Task: estimate the PBE result for Al2GaBAs4 (P-42m).
Answer: unit cell volume 167.7 Å³ and number of atoms in the cell 8

Task: estimate the LDA result for CsBaHgSb (F-43m).
Answer: unit cell volume 574.9 Å³ and number of formula units Z 4

Q: What does PBE give for Mg₂VAu₅B₂ (P4/mbm)?
A: The volume of the unit cell (Z = 2) is 312.2 Å³.

Task: estimate the optB88-vdW result for Sr₂TeBr₂ (R3̄m).
Answer: conventional cell volume (hexagonal axes) 557.0 Å³, number of formula units Z 3 and volume per atom 37.14 Å³

Q: What does PBEsol give for Ge₂BiSb₃Te₈ (Cm)?
A: The volume of the conventional unit cell (28 atoms) is 893.2 Å³.

Task: estimate the r2SCAN result for Nb₂NiAs (P2₁/m).
Answer: volume of the unit cell (Z = 2) 123.0 Å³ and volume per atom 15.37 Å³

Task: estimate the r2SCAN result for Ag₂HgGeSeS₃ (Cm).
Answer: conventional cell volume (16 atoms) 382.1 Å³

Task: estimate the PET-OMat-S (machine-learned potential) result for PbSiCSn (R3m).
Answer: unit cell volume (hexagonal axes) 270.9 Å³ and number of atoms in the cell 12

Q: What does TM give for InN (F4̄3m)?
A: The conventional cell volume is 125.4 Å³ and the number of atoms in the cell is 8.

Task: estimate the r2SCAN result for Mg2InGaO5 (P63mc).
Answer: volume of the conventional unit cell (Z = 2) 209.9 Å³

Task: estimate the r2SCAN result for Y₆Pd₂LiAg₃ (I4mm).
Answer: volume of the unit cell (24 atoms) 555.2 Å³ and volume per atom 23.13 Å³

Q: What does HSE06 give for Zr3HfTi2Ge2Si (Amm2)?
A: The unit cell volume is 331.3 Å³ and the number of atoms in the cell is 18.

Task: estimate the HISS result for Mn₃GaC (Pm3̄m).
Answer: volume of the conventional unit cell 72.79 Å³ and number of atoms in the cell 5

Task: estimate the PBE result for Ga₂AlN₂As (P3m1).
Answer: unit cell volume 178.5 Å³, number of formula units Z 2 and volume per atom 14.87 Å³

Task: estimate the PBE+U result for KRbVF6 (F-43m).
Answer: cell volume 775.4 Å³, number of formula units Z 4 and volume per atom 21.54 Å³

Task: estimate the r2SCAN result for Fe₃Pt (Fm3̄m).
Answer: unit-cell volume 207.8 Å³ and number of formula units Z 4